CuAsO4 (I41md, tetragonal) by hybrid DFT (HSE06) → computed smallest valence-to-conduction band separation at the same k-point 2.03 eV
NbVFe2 (P4/mmm) by DFT (r2SCAN) → real part of the relative permittivity at 633 nm -0.92, absorptive part ε2 of the complex permittivity for 633 nm light 22
RhV3O9 (C2/c, monoclinic) by r²SCAN shifted to the HSE06 gap → index of refraction at 14° to the a-axis for a wavelength of 589 nm 2.50, refractive index along the b axis at 589 nm 2.52, index of refraction at 589 nm for light polarized 50° from the c-axis 2.57
YMn2Ga2C (P4/mmm, tetragonal) by HISS (remark: without LO-TO splitting) → ω_max(Γ) 533 cm-1
α-gallium germanium telluride by r²SCAN+rVV10 → Ga RMS displacement per axis at 0 K 0.046 angstrom, Ge RMS displacement per axis at 0 K 0.043 angstrom, Te RMS displacement per axis at 0 K 0.041 angstrom
wurtzite GaN (P63mc), Ba on Ga's site by DD-RSH-CAM (remark: further charges may be stable) → ZPL energy for electron capture by the 0 charge state 1.86 eV, reorganization energy for electron capture by the q = 0 defect 0.69 eV, avg. phonon energy (e⁻ capture at q = 0) 53 meV, HR factor S, lower limit (e⁻ capture, charge state 0) 13.1, classical nonradiative multiphonon (NMP) barrier for electron capture in charge state 0 0.49 eV, luminescence band maximum for radiative capture of an electron by the defect with charge 0 1.17 eV
AgInGeSe4 (I-4), holes by HSE06 + spin-orbit coupling → thermopower S with 1e+18 carriers/cm³ at 600 K 661 μV K⁻¹, thermopower S with 1e+19 carriers/cm³ at 600 K 463 μV K⁻¹, thermopower S with 1e+20 carriers/cm³ at 600 K 274 μV K⁻¹, thermopower S with 1e+21 carriers/cm³ at 600 K 122 μV K⁻¹
SnTaS2 (P-6m2) by DFT (r2SCAN) → ħω_p (intraband, unscreened) 4.58 eV, smallest principal value of unscreened ħω_p 2.45 eV, ħω of the lowest plasmon 19.85 eV, plasmonic figure of merit −ε′/ε″ at 633 nm 0.22, total solar absorptance of an opaque surface 49 %, fraction of daylight transmitted by a 10-nm-thick film 47 %
orthorhombic CaAg(010)/body-centered cubic W(111) stack by r²SCAN+rVV10 → work of separation 2.46 J m⁻², shortest interatomic distance across the interface 2.94 angstrom, work function difference (CaAg minus W) -1.31 eV
HgZn2S2Te (Imm2, orthorhombic) by DFT (r2SCAN) (remark: without LO-TO splitting) → ω_max(Γ) 287 cm-1
SrCaYRuO6 (Pc) by hybrid DFT (HSE06) → computed smallest valence-to-conduction band separation at the same k-point 2.83 eV
CaMg8Al4 (I4/mmm, tetragonal) by DFT (r2SCAN) → C11 93.0 GPa, C12 21.6 GPa, C13 31.0 GPa, C33 83.4 GPa, C44 25.9 GPa, C66 31.3 GPa
Zr4IrGa (P4/mcc, tetragonal) by DFT (r2SCAN) → density of states at the Fermi energy including spin-orbit interaction 1.16 per eV per atom
Rb3TcH8 (I-42m, tetragonal) by DFT (r2SCAN) → formation energy relative to the convex hull 0.0 meV per atom, cohesive energy Ec 2.56 eV per atom, density 3.39 g/cm³
GaAl4N2As3 (I-4m2, tetragonal) by PET-OMat-S (machine-learned potential) (remark: without LO-TO splitting) → ω_max(Γ) 525 cm-1
Mo2GaC MAX phase (P63/mmc, hexagonal), -1% (0001) biaxial strain by hybrid DFT (HSE06) → softest optical mode frequency at q = 0 (negative if unstable) 80.05 cm-1
CaMn2P2 (P-3m1, trigonal), 600 K by DFT (r2SCAN) → third- to second-order force ratio F3/F2 in percent at classical thermal displacements 26, percent of heat-carrying phonon scattering due to four-phonon processes 8, off-diagonal contribution to lattice thermal conductivity in percent 3
V2MoPt (P4/mmm, tetragonal) by DFT (r2SCAN) → mean imaginary part of the interband dielectric function from 800 to 2500 nm 45
MnOF (P41212, tetragonal) by r²SCAN+U (remark: may be too low, without LO-TO splitting) → ω_max 668 cm-1
P-4m2 HgCdTe2(001) [zincblende (100)] on F-43m AgI(100) by r²SCAN+rVV10 with dielectric-dependent hybrid r²SCAN band edges (remark: not checked against measurements) → valence band lineup (HgCdTe2 measured from AgI) 0.64 eV, conduction band lineup (HgCdTe2 measured from AgI) -1.82 eV
EuBe8As2P4 (Immm, orthorhombic) by r²SCAN+rVV10 → bulk modulus B 86 GPa
LiAgUTe3 (Cmcm) by r²SCAN+rVV10 shifted to the HSE06 gap → zero-frequency electronic refractive index 3.00, optical permittivity ε_opt 8.97, optical constant n at 589 nm 3.44, Δn (long-wavelength limit) 0.237, Δn at 589 nm 0.607, energy at which direct absorption first reaches 1 per micrometre 1.61 eV
Ca2LaAu2 (P4/mbm) by DFT (r2SCAN) → CIE 1976 lightness 81, a* value 1, b* 3, C* 4
MgCrF4 (C2/c, monoclinic), 600 K by r²SCAN+U → phonon frequency at which cumulative κ_lat reaches 50% of the total 74 cm-1, phonon frequency at which cumulative κ_lat reaches 90% of the total 334 cm-1